{"compound": "ordered InSb0.6As0.4", "space_group": "No. 119", "method": "vdW-DF2", "unit cell volume [Å³]": 751.8, "number of atoms in the cell": 20, "volume per atom [Å³]": 37.59}
{"compound": "copper aluminum tungsten oxide (CuAlW2O8)", "space_group": "No. 15", "method": "HSE06", "unit cell volume (48 atoms) [Å³]": 507.5}
{"compound": "strontium sodium nitride (SrNaN)", "space_group": "No. 63", "method": "PBEsol", "unit cell volume (Z = 4) [Å³]": 211.4, "volume per atom [Å³]": 17.62}
{"compound": "hexagonal close-packed Cd", "method": "PBE", "unit cell volume [Å³]": 45.42, "number of atoms in the cell": 2}
{"compound": "gold indium selenide (AuInSe2)", "space_group": "No. 166", "method": "r2SCAN", "unit cell volume (hexagonal axes, Z = 3) [Å³]": 330.8}
{"compound": "Ca3Au4", "space_group": "R-3", "method": "r2SCAN", "unit cell volume (hexagonal axes) [Å³]": 974.0, "number of formula units Z": 6}
{"compound": "Zn2SiS2", "space_group": "Cm", "method": "r2SCAN", "unit cell volume [Å³]": 1579, "number of formula units Z": 16}
{"compound": "YScPdPt intermetallic", "space_group": "No. 38", "method": "PBEsol", "unit cell volume [Å³]": 159.0, "number of formula units Z": 2}
{"compound": "lanthanum zinc zirconium oxide (La2ZnZrO6)", "space_group": "No. 225", "method": "PBEsol", "unit cell volume (Z = 4) [Å³]": 521.2}
{"compound": "NaHfON", "space_group": "No. 11", "method": "r2SCAN", "unit cell volume [Å³]": 100.7, "number of formula units Z": 2, "volume per atom [Å³]": 12.59}
{"compound": "WMoRuPt intermetallic", "space_group": "No. 47", "method": "r2SCAN", "unit cell volume (4 atoms) [Å³]": 59.47}
{"compound": "Cu2SbAsS8", "space_group": "C2", "method": "HSE06+D3(BJ)", "unit cell volume (24 atoms) [Å³]": 565.0, "volume per atom [Å³]": 23.54}
{"compound": "NbNi2Ga intermetallic", "space_group": "No. 71", "method": "HSE06", "unit cell volume (Z = 2) [Å³]": 104.2, "volume per atom [Å³]": 13.02}
{"compound": "Hg4CdSeTe4", "space_group": "No. 160", "method": "vdW-DF-cx", "unit cell volume (hexagonal axes, 30 atoms) [Å³]": 1015, "volume per atom [Å³]": 33.83}
{"compound": "cesium rhodium oxide (CsRhO2)", "space_group": "No. 194", "method": "r2SCAN", "unit cell volume (Z = 2) [Å³]": 118.5, "volume per atom [Å³]": 14.81}
{"compound": "SiO2", "space_group": "No. 72", "method": "non-SCC DFTB (tight binding)", "unit cell volume (Z = 12) [Å³]": 466.0}
{"compound": "barium yttrium fluoride (Ba2YF7)", "space_group": "No. 15", "method": "r2SCAN", "unit cell volume [Å³]": 604.8, "number of formula units Z": 4}
{"compound": "Y3Rh4Hg intermetallic", "space_group": "No. 166", "method": "r2SCAN", "unit cell volume (hexagonal axes) [Å³]": 453.8, "number of atoms in the cell": 24, "volume per atom [Å³]": 18.91}
{"compound": "copper cadmium gallium sulfide (CuCdGaS3)", "space_group": "No. 8", "method": "r2SCAN+D4", "unit cell volume [Å³]": 490.2, "number of atoms in the cell": 24}
{"compound": "tin oxide (Sn23O44)", "space_group": "No. 10", "method": "r2SCAN", "unit cell volume (67 atoms) [Å³]": 850.2}
{"compound": "yttrium arsenide (Y6As5)", "space_group": "No. 12", "method": "r2SCAN", "unit cell volume [Å³]": 578.8, "number of atoms in the cell": 22}
{"compound": "yttrium selenide (Y2Se3)", "space_group": "No. 166", "method": "PBE", "unit cell volume (hexagonal axes) [Å³]": 469.6, "number of formula units Z": 3}
{"compound": "Mg3Cu2In2 intermetallic", "space_group": "No. 166", "method": "r2SCAN+rVV10", "unit cell volume (hexagonal axes) [Å³]": 394.5, "number of atoms in the cell": 21, "volume per atom [Å³]": 18.79}
{"compound": "Mg4MnSe2Te3", "space_group": "Imm2", "method": "HSE06", "remark": "not the ground state", "unit cell volume [Å³]": 608.6, "number of atoms in the cell": 20}
{"compound": "LuYOsCu intermetallic", "space_group": "No. 216", "method": "PET-MAD-S 1.6 (machine-learned potential)", "unit cell volume (Z = 4) [Å³]": 308.6}
{"compound": "AlSe", "space_group": "P63mc", "method": "LDA", "unit cell volume (16 atoms) [Å³]": 381.7, "volume per atom [Å³]": 23.86}
{"compound": "PbGeCl6", "space_group": "P312", "method": "PBE+D3(BJ)", "unit cell volume [Å³]": 242.7, "number of atoms in the cell": 8, "volume per atom [Å³]": 30.33}
{"compound": "beryllium tungsten nitride (BeWN2)", "space_group": "No. 160", "method": "r2SCAN", "unit cell volume (hexagonal axes, Z = 3) [Å³]": 106.4}
{"compound": "CaSbSe2F", "space_group": "No. 129", "method": "r2SCAN+D3(BJ)", "unit cell volume [Å³]": 223.3, "number of formula units Z": 2}
{"compound": "aluminum indium gallium oxide (AlInGa2O6)", "space_group": "No. 144", "method": "PBEsol", "unit cell volume (30 atoms) [Å³]": 429.5}
{"compound": "RbHf7Zr2N10", "space_group": "R-3m", "method": "r2SCAN", "unit cell volume (hexagonal axes, 60 atoms) [Å³]": 751.2, "volume per atom [Å³]": 12.52}
{"compound": "CaLaBeAl3Si4", "space_group": "No. 156", "method": "r2SCAN", "unit cell volume [Å³]": 207.9, "number of formula units Z": 1, "volume per atom [Å³]": 20.79}